First-principles data

[DFT (LDA)] Pb2SnS2Se (Pm), As_S (site 4 of 4), 1/8 substitution (remark: doubtful: it includes the strain energy of another functional's geometry): substitutional energy = 1.27 eV
[r²SCAN+rVV10] Sb3Te2S (P-3m1): occupation n_5p per Te atom = 4.2, occupied Te 5p band center relative to the Fermi level = -3.23 eV, occupation n_3p per S atom = 4.6, occupied S 3p band center relative to the Fermi level = -3.77 eV